DFT results

We ran PET-OMat-S (machine-learned potential) on RuIrGeSi [P21] and found that its unit cell volume (8 atoms) is 115.7 Å³.
We ran DFT-PBEsol on Al4GaNP4 [Imm2] and found that its unit cell volume is 362.8 Å³ and its number of formula units Z is 2.
We ran DFT (r2SCAN) on Na2InH5 [P4/mmm, No. 123] and found that its conventional cell volume is 116.8 Å³, its number of atoms in the cell is 8 and its volume per atom is 14.60 Å³.
When In4PAs3 [Pm] is calculated with RPBE, the unit cell volume (8 atoms) is 238.2 Å³.
When YCo4B [P6/mmm, No. 191] is calculated with SevenNet-l3i5 (machine-learned potential), the cell volume V (12 atoms) is 148.9 Å³ and the volume per atom is 12.40 Å³.
When GdBi31O16Se32 [P1, No. 1] is calculated with r2SCAN+rVV10, the unit-cell volume (80 atoms) is 1933 Å³ and the volume per atom is 24.16 Å³.
We ran PBE+D3(BJ) on NaCu2 [P6/mmm, No. 191] and found that its volume of the unit cell (Z = 1) is 43.73 Å³ and its volume per atom is 14.58 Å³.
When AlB2-type zirconium diboride is calculated with HSEsol, the unit-cell volume is 30.06 Å³, the number of formula units Z is 1 and the volume per atom is 10.02 Å³.
When RuPSe [P2_1/c, No. 14] is calculated with rev-vdW-DF2, the unit-cell volume (12 atoms) is 200.9 Å³.
When NbV4Si3 [I4/mcm, No. 140] is calculated with DFT-PBEsol, the cell volume V is 428.4 Å³ and the number of formula units Z is 4.
When Ti2CrCoPt2Al2 [Pmmm, No. 47] is calculated with DFT-PBEsol, the unit-cell volume (8 atoms) is 108.7 Å³ and the volume per atom is 13.59 Å³.
We ran DFT-PBEsol on Hf2TaRh3Zn6 [Cmm2, No. 35] and found that its cell volume is 363.0 Å³ and its number of atoms in the cell is 24.
When cubic CsPbF3 [Pm-3m] is calculated with DFT-PBEsol, the unit-cell volume is 110.9 Å³, the number of atoms in the cell is 5 and the volume per atom is 22.18 Å³.
We ran DFT-PBEsol on Tl2BiSbSe4 [C2/m, No. 12] and found that its unit cell volume is 450.0 Å³ and its number of atoms in the cell is 16.
We ran DFT (r2SCAN) on Ti3SbO2 [P-3m1] and found that its unit cell volume (6 atoms) is 77.11 Å³.
We ran DFT (LDA) on Mn5Ge [P-3m1] (remark: doubtful) and found that its unit cell volume (6 atoms) is 63.77 Å³ and its volume per atom is 10.63 Å³.
We ran revPBE on ordered Hf0.5Ti0.5N [P4/mmm, No. 123] and found that its volume of the conventional unit cell (4 atoms) is 43.89 Å³.
When BaAg2GeTe4 [I222, No. 23] is calculated with r2SCAN+rVV10, the unit-cell volume is 511.4 Å³, the number of atoms in the cell is 16 and the volume per atom is 31.96 Å³.
We ran PBE+D3(BJ) on LiNO3 [R3m] and found that its volume of the unit cell (hexagonal axes, Z = 3) is 169.6 Å³.
We ran LAK on Ta2Nb2GeSi [P4mm, No. 99] and found that its unit cell volume is 103.5 Å³ and its number of formula units Z is 1.
When La2AlCr2N5 [P21/c] is calculated with DFT (r2SCAN), the volume of the unit cell is 1084 Å³, the number of atoms in the cell is 80 and the volume per atom is 13.55 Å³.
We ran DFT (r2SCAN) on ZrPd4Pt [Cmmm] and found that its cell volume is 189.2 Å³ and its number of atoms in the cell is 12.
We ran DFT (r2SCAN) on Mo2ReIr3 [Pmma] and found that its volume of the conventional unit cell (Z = 2) is 174.8 Å³ and its volume per atom is 14.57 Å³.
We ran DFT-PBEsol on V2Ta2Mo3 [C2/m, No. 12] and found that its conventional cell volume (Z = 2) is 214.2 Å³ and its volume per atom is 15.30 Å³.
When Ba2Ag7In12 [P-6, No. 174] is calculated with DFT (r2SCAN), the volume of the conventional unit cell (Z = 1) is 515.3 Å³ and the volume per atom is 24.54 Å³.
When Yb3LuO4Cl4 [Pm] is calculated with rev-vdW-DF2, the volume of the unit cell is 218.3 Å³, the number of formula units Z is 1 and the volume per atom is 18.19 Å³.
We ran DFT (r2SCAN) on Ag2Pd2Al3 [Imm2, No. 44] and found that its unit-cell volume is 216.3 Å³ and its number of formula units Z is 2.
We ran PET-OMat-S (machine-learned potential) on Fe2Co2Pd4As3P [Fmm2] and found that its conventional cell volume is 662.7 Å³ and its number of formula units Z is 4.
We ran rev-vdW-DF2 on CaTaS3 [Cmcm] and found that its unit cell volume is 412.4 Å³ and its number of atoms in the cell is 20.
We ran HSE03 on Cd5S4Se [R3m, No. 160] and found that its volume of the unit cell (hexagonal axes) is 786.8 Å³, its number of formula units Z is 3 and its volume per atom is 26.23 Å³.
We ran DFT-PBEsol on Ga4Al2N3As2P [R3] and found that its unit cell volume (hexagonal axes, 36 atoms) is 573.2 Å³.
We ran r2SCAN+rVV10 on Zr3Ti3ZnSb [R3, No. 146] and found that its unit-cell volume (hexagonal axes, 24 atoms) is 459.4 Å³ and its volume per atom is 19.14 Å³.